Calculated properties

Q: What does r2SCAN+rVV10 give for CsTl2NpBr8 (P2/m)?
A: The density of states at the Fermi level with spin-orbit coupling is 0.27 per eV per atom.

Q: What does r²SCAN give for LaCuAuGe₂ (#119)?
A: The density of states at the Fermi level with spin-orbit coupling is 0.26 per eV per atom.

Q: What does r²SCAN give for RhIr2InB (P4/mmm)?
A: The density of states at the Fermi level with spin-orbit coupling is 0.59 per eV per atom.

Task: estimate the r²SCAN result for HfZr₅C₅ (#12).
Answer: density of states at the Fermi level with spin-orbit coupling 0.32 per eV per atom and E_coh (SOC) 7.48 eV per atom